{"compound": "CaAl9ZrO18B(11-20) surface", "space_group": "P63/m", "system": "top layer a half-occupied layer of Ca2Zr2B2, then O", "method": "DFT-r2SCAN", "theoretical gap at face [eV]": 3.22}